First-principles data

According to r2SCAN+rVV10, Hg2CdTe3 (space group Cc) has a vibrational entropy (50 K) of 86.4 J/(mol K), a vibrational entropy (100 K) of 162.6 J/(mol K), a vibrational entropy (200 K) of 256.8 J/(mol K), a vibrational entropy (298 K) of 315.0 J/(mol K), a vibrational entropy (600 K) of 418.2 J/(mol K) and a vibrational entropy (1000 K) of 494.4 J/(mol K). At the r2SCAN+rVV10 level, cesium iron sulfide (CsFeS2) (space group Immm) shows a vibrational entropy (50 K) of 28.4 J/(mol K), a vibrational entropy (100 K) of 62.8 J/(mol K), a vibrational entropy (200 K) of 113.6 J/(mol K), a vibrational entropy (298 K) of 148.4 J/(mol K), a vibrational entropy (600 K) of 215.2 J/(mol K) and a vibrational entropy (1000 K) of 265.2 J/(mol K). According to r2SCAN+rVV10, orthorhombic CaCsI3 has a vibrational entropy (50 K) of 78.0 J/(mol K), a vibrational entropy (100 K) of 146.0 J/(mol K), a vibrational entropy (200 K) of 226.0 J/(mol K), a vibrational entropy (298 K) of 274.5 J/(mol K), a vibrational entropy (600 K) of 361.0 J/(mol K) and a vibrational entropy (1000 K) of 424.5 J/(mol K). According to r2SCAN, barium germanide (Ba2Ge) (space group Pnma) has a vibrational entropy (50 K) of 36.0 J/(mol K), a vibrational entropy (100 K) of 76.5 J/(mol K), a vibrational entropy (200 K) of 125.1 J/(mol K), a vibrational entropy (298 K) of 154.2 J/(mol K), a vibrational entropy (600 K) of 206.4 J/(mol K) and a vibrational entropy (1000 K) of 244.5 J/(mol K). According to r2SCAN, barium scandium ruthenium oxide (Ba2ScRuO6) (space group Fm-3m) has a vibrational entropy (50 K) of 14 J/(mol K), a vibrational entropy (100 K) of 55 J/(mol K), a vibrational entropy (200 K) of 145 J/(mol K), a vibrational entropy (298 K) of 219 J/(mol K), a vibrational entropy (600 K) of 374 J/(mol K) and a vibrational entropy (1000 K) of 497 J/(mol K). According to r2SCAN+rVV10, Zn(NO3)2·2H2O (space group P2_1/c) has a vibrational entropy (50 K) of 20 J/(mol K), a vibrational entropy (100 K) of 69 J/(mol K), a vibrational entropy (200 K) of 162 J/(mol K), a vibrational entropy (298 K) of 237 J/(mol K), a vibrational entropy (600 K) of 408 J/(mol K) and a vibrational entropy (1000 K) of 561 J/(mol K). According to r2SCAN+rVV10, Y2Se3 (space group Fddd) has a vibrational entropy (50 K) of 21.0 J/(mol K), a vibrational entropy (100 K) of 67.5 J/(mol K), a vibrational entropy (200 K) of 139.0 J/(mol K), a vibrational entropy (298 K) of 185.5 J/(mol K), a vibrational entropy (600 K) of 270.5 J/(mol K) and a vibrational entropy (1000 K) of 334.0 J/(mol K). At the r2SCAN level, K2CdSn (space group Cmcm) shows a vibrational entropy (50 K) of 44.4 J/(mol K), a vibrational entropy (100 K) of 97.2 J/(mol K), a vibrational entropy (200 K) of 161.2 J/(mol K), a vibrational entropy (298 K) of 200.0 J/(mol K), a vibrational entropy (600 K) of 269.2 J/(mol K) and a vibrational entropy (1000 K) of 320.0 J/(mol K). According to r2SCAN+rVV10, Ba5In4Te4S7 (space group Imm2) has a vibrational entropy (50 K) of 144 J/(mol K), a vibrational entropy (100 K) of 346 J/(mol K), a vibrational entropy (200 K) of 628 J/(mol K), a vibrational entropy (298 K) of 814 J/(mol K), a vibrational entropy (600 K) of 1154 J/(mol K) and a vibrational entropy (1000 K) of 1406 J/(mol K). At the r2SCAN level, SrTiB2O6 (space group R-3) shows a vibrational entropy (50 K) of 10 J/(mol K), a vibrational entropy (100 K) of 40 J/(mol K), a vibrational entropy (200 K) of 104 J/(mol K), a vibrational entropy (298 K) of 161 J/(mol K), a vibrational entropy (600 K) of 292 J/(mol K) and a vibrational entropy (1000 K) of 406 J/(mol K). According to r2SCAN, Na2Al2Si3O10·2H2O (space group Fdd2) has a vibrational entropy (50 K) of 23 J/(mol K), a vibrational entropy (100 K) of 90 J/(mol K), a vibrational entropy (200 K) of 230 J/(mol K), a vibrational entropy (298 K) of 352 J/(mol K), a vibrational entropy (600 K) of 639 J/(mol K) and a vibrational entropy (1000 K) of 890 J/(mol K). Experimentally, it has a standard entropy of 359.73 J/(mol K) for Na2Al2Si3O10(H2O)2 (natrolite, 298.15 K). According to r2SCAN, Zn2Hg2OF6 (space group Fd-3m) has a vibrational entropy (50 K) of 35 J/(mol K), a vibrational entropy (100 K) of 102 J/(mol K), a vibrational entropy (200 K) of 224 J/(mol K), a vibrational entropy (298 K) of 316 J/(mol K), a vibrational entropy (600 K) of 495 J/(mol K) and a vibrational entropy (1000 K) of 632 J/(mol K).